Simulation summary

## Sb2AsTe (R-3m)
r²SCAN+rVV10 results
field gradient Vzz (Sb): 1.28 ×10²¹ V/m²
field gradient's asymmetry (Sb): 0.00
quadrupole coupling size (Sb): 16.7 MHz
highest NQR line (Sb): 5.02 MHz
field gradient Vzz (As): -2.55 ×10²¹ V/m²
field gradient's asymmetry (As): 0.00

## Cs3Pm3PaS8 (R-3m)
r²SCAN+rVV10 results
field gradient Vzz (Cs): -13.8 ×10²¹ V/m²
field gradient's asymmetry (Cs): 0.41
quadrupole coupling size (Cs): 1.14 MHz
highest NQR line (Cs): 0.241 MHz

## KFe(CO)₃(CN)₃ (R3̄, rhombohedral)
r²SCAN+rVV10 results
field gradient Vzz (O): -2.15 ×10²¹ V/m²
field gradient's asymmetry (O): 0.21
quadrupole coupling size (O): 1.33 MHz
highest NQR line (O): 0.395 MHz
field gradient Vzz (N): -7.43 ×10²¹ V/m²
field gradient's asymmetry (N): 0.03

## MgRuRh₆ (P4/mmm, tetragonal)
r2SCAN meta-GGA results
field gradient Vzz (Mg): 0.28 ×10²¹ V/m²
field gradient's asymmetry (Mg): 0.00
quadrupole coupling size (Mg): 1.34 MHz
highest NQR line (Mg): 0.401 MHz
field gradient Vzz (Ru): -0.38 ×10²¹ V/m²
field gradient's asymmetry (Ru): 0.00

## Y₂MnGaC (P4/mmm, tetragonal)
r2SCAN meta-GGA results
field gradient Vzz (Y): -17.0 ×10²¹ V/m²
field gradient's asymmetry (Y): 0.19
field gradient Vzz (Mn): -16.7 ×10²¹ V/m²
field gradient's asymmetry (Mn): 0.00
quadrupole coupling size (Mn): 133 MHz
highest NQR line (Mn): 40.0 MHz

## Y₂Ru₂Sn (Immm, orthorhombic)
r2SCAN meta-GGA results
field gradient Vzz (Sn): 17.1 ×10²¹ V/m²
field gradient's asymmetry (Sn): 0.82

## RaEu₂NiO₅ (Immm, orthorhombic)
r²SCAN+U results
field gradient Vzz (Ra): -26.0 ×10²¹ V/m²
field gradient's asymmetry (Ra): 0.92
field gradient Vzz (Ni): -10.7 ×10²¹ V/m²
field gradient's asymmetry (Ni): 0.03
quadrupole coupling size (Ni): 41.8 MHz
highest NQR line (Ni): 20.9 MHz

## K₃Ce₂YS₆ (C2/m, monoclinic)
r²SCAN+rVV10 results
field gradient Vzz (Y): 1.76 ×10²¹ V/m²
field gradient's asymmetry (Y): 0.02

## Ba₂CaF₆ (Immm, orthorhombic)
r2SCAN meta-GGA results
field gradient Vzz (Ba): -3.14 ×10²¹ V/m²
field gradient's asymmetry (Ba): 0.22
quadrupole coupling size (Ba): 17.9 MHz
highest NQR line (Ba): 9.03 MHz
field gradient Vzz (Ca): -1.17 ×10²¹ V/m²
field gradient's asymmetry (Ca): 0.28

## NbZn₂Ga (P4/mmm, tetragonal)
r2SCAN meta-GGA results
field gradient Vzz (Nb): -1.54 ×10²¹ V/m²
field gradient's asymmetry (Nb): 0.00
quadrupole coupling size (Nb): 11.9 MHz
highest NQR line (Nb): 1.98 MHz
field gradient Vzz (Zn): 6.28 ×10²¹ V/m²
field gradient's asymmetry (Zn): 0.39

## MgFeV(P₂O₇)₂ (P1, triclinic)
r²SCAN+U results
field gradient Vzz (V): -7.06 ×10²¹ V/m²
field gradient's asymmetry (V): 0.99
quadrupole coupling size (V): 8.88 MHz
highest NQR line (V): 1.70 MHz

## RbNp₂Cl₈ (P1̄, triclinic)
r²SCAN+U results
field gradient Vzz (Rb): -1.83 ×10²¹ V/m²
field gradient's asymmetry (Rb): 0.25
quadrupole coupling size (Rb): 5.92 MHz
highest NQR line (Rb): 2.99 MHz

## Y₂Ni₆Ga (C2/m, monoclinic)
r2SCAN meta-GGA results
field gradient Vzz (Y): 0.81 ×10²¹ V/m²
field gradient's asymmetry (Y): 0.24
field gradient Vzz (Ga): -6.27 ×10²¹ V/m²
field gradient's asymmetry (Ga): 0.17
quadrupole coupling size (Ga): 25.9 MHz
highest NQR line (Ga): 13.0 MHz

## Sr₂LaPaS₆ (R3, rhombohedral)
r²SCAN+rVV10 results
field gradient Vzz (La): 3.24 ×10²¹ V/m²
field gradient's asymmetry (La): 0.00
quadrupole coupling size (La): 16.1 MHz
highest NQR line (La): 3.45 MHz
field gradient Vzz (Pa): 1.58 ×10²¹ V/m²
field gradient's asymmetry (Pa): 0.00

## GdPd₂Ge₂ (I4/mmm, tetragonal)
r2SCAN meta-GGA results
field gradient Vzz (Gd): -1.07 ×10²¹ V/m²
field gradient's asymmetry (Gd): 0.04
quadrupole coupling size (Gd): 32.8 MHz
highest NQR line (Gd): 16.4 MHz
field gradient Vzz (Pd): 1.83 ×10²¹ V/m²
field gradient's asymmetry (Pd): 0.03

## SrGeP (P4/nmm, tetragonal)
r²SCAN+rVV10 results
field gradient Vzz (Sr): 5.83 ×10²¹ V/m²
field gradient's asymmetry (Sr): 0.00
quadrupole coupling size (Sr): 43.0 MHz
highest NQR line (Sr): 7.17 MHz
field gradient Vzz (Ge): -19.0 ×10²¹ V/m²
field gradient's asymmetry (Ge): 0.00

## K₃TmBi₂S₆ (C2/m, monoclinic)
r²SCAN+rVV10 results
field gradient Vzz (Bi): -0.90 ×10²¹ V/m²
field gradient's asymmetry (Bi): 0.01
quadrupole coupling size (Bi): 9.20 MHz
highest NQR line (Bi): 1.53 MHz

## CaNi2In9 (P6/mmm)
r2SCAN meta-GGA results
field gradient Vzz (Ca): -0.30 ×10²¹ V/m²
field gradient's asymmetry (Ca): 0.00
quadrupole coupling size (Ca): 0.299 MHz
highest NQR line (Ca): 0.064 MHz
field gradient Vzz (Ni): -1.01 ×10²¹ V/m²
field gradient's asymmetry (Ni): 0.00

## EuAg₄Sb₂ (R3̄m, rhombohedral)
r2SCAN meta-GGA results
field gradient Vzz (Eu): -0.85 ×10²¹ V/m²
field gradient's asymmetry (Eu): 0.00
quadrupole coupling size (Eu): 18.6 MHz
highest NQR line (Eu): 5.58 MHz
field gradient Vzz (Sb): 4.39 ×10²¹ V/m²
field gradient's asymmetry (Sb): 0.00

## CaRh₄Sb₂ (P4₂/mnm, tetragonal)
r2SCAN meta-GGA results
field gradient Vzz (Sb): 8.24 ×10²¹ V/m²
field gradient's asymmetry (Sb): 0.23
quadrupole coupling size (Sb): 108 MHz
highest NQR line (Sb): 32.1 MHz

## YRhH₃ (Cmcm, orthorhombic)
r2SCAN meta-GGA results
field gradient Vzz (Y): -3.40 ×10²¹ V/m²
field gradient's asymmetry (Y): 0.63
field gradient Vzz (Rh): 4.01 ×10²¹ V/m²
field gradient's asymmetry (Rh): 0.21

## VMn₃Ni₁₂ (P4/mmm, tetragonal)
r2SCAN meta-GGA results
field gradient Vzz (V): 0.28 ×10²¹ V/m²
field gradient's asymmetry (V): 0.00
quadrupole coupling size (V): 0.351 MHz
highest NQR line (V): 0.075 MHz

## Zn2SiS4 (I-42m)
r2SCAN meta-GGA results
field gradient Vzz (S): -9.73 ×10²¹ V/m²
field gradient's asymmetry (S): 0.91
quadrupole coupling size (S): 16.3 MHz
highest NQR line (S): 9.21 MHz

## Sr3Ga3Si (C2/m)
r2SCAN meta-GGA results
field gradient Vzz (Si): 1.34 ×10²¹ V/m²
field gradient's asymmetry (Si): 0.48

## TiNb₂Ir (P4₂/mmc, tetragonal)
r2SCAN meta-GGA results
field gradient Vzz (Ti): 3.05 ×10²¹ V/m²
field gradient's asymmetry (Ti): 0.00
quadrupole coupling size (Ti): 18.2 MHz
highest NQR line (Ti): 3.90 MHz
field gradient Vzz (Nb): 11.9 ×10²¹ V/m²
field gradient's asymmetry (Nb): 0.06

## ZrTi₆Mo₂ (P3̄m1, trigonal)
r2SCAN meta-GGA results
field gradient Vzz (Zr): -10.0 ×10²¹ V/m²
field gradient's asymmetry (Zr): 0.00
quadrupole coupling size (Zr): 42.6 MHz
highest NQR line (Zr): 12.8 MHz
field gradient Vzz (Mo): 10.9 ×10²¹ V/m²
field gradient's asymmetry (Mo): 0.00

## YAgTe2 (Amm2)
r²SCAN+rVV10 results
field gradient Vzz (Ag): -1.65 ×10²¹ V/m²
field gradient's asymmetry (Ag): 0.66
field gradient Vzz (Y): -4.54 ×10²¹ V/m²
field gradient's asymmetry (Y): 0.63

## Ba₃AlS₅ (I4/mcm, tetragonal)
r²SCAN+rVV10 results
field gradient Vzz (Al): -0.65 ×10²¹ V/m²
field gradient's asymmetry (Al): 0.00
quadrupole coupling size (Al): 2.30 MHz
highest NQR line (Al): 0.691 MHz

## TiMnNi₂Pt₂Al₂ (P4̄m2, tetragonal)
r2SCAN meta-GGA results
field gradient Vzz (Ti): -1.26 ×10²¹ V/m²
field gradient's asymmetry (Ti): 0.00
quadrupole coupling size (Ti): 7.52 MHz
highest NQR line (Ti): 1.61 MHz
field gradient Vzz (Ni): 3.25 ×10²¹ V/m²

## Ag₃Mg₂RuO₆ (C2/m, monoclinic)
r2SCAN meta-GGA results
field gradient Vzz (Mg): 0.57 ×10²¹ V/m²
field gradient's asymmetry (Mg): 0.59
quadrupole coupling size (Mg): 2.76 MHz
highest NQR line (Mg): 0.782 MHz
field gradient Vzz (Ru): 3.03 ×10²¹ V/m²
field gradient's asymmetry (Ru): 0.65

## NiCoPd₂Te₆ (R3, rhombohedral)
r2SCAN meta-GGA results
field gradient Vzz (Ni): 0.28 ×10²¹ V/m²
field gradient's asymmetry (Ni): 0.00
quadrupole coupling size (Ni): 1.11 MHz
highest NQR line (Ni): 0.555 MHz
field gradient Vzz (Co): 0.41 ×10²¹ V/m²
field gradient's asymmetry (Co): 0.00

## LaNi₂GeAs (P4/nmm, tetragonal)
r2SCAN meta-GGA results
field gradient Vzz (La): 2.85 ×10²¹ V/m²
field gradient's asymmetry (La): 0.00
quadrupole coupling size (La): 14.2 MHz
highest NQR line (La): 3.04 MHz
field gradient Vzz (Ge): -10.8 ×10²¹ V/m²
field gradient's asymmetry (Ge): 0.00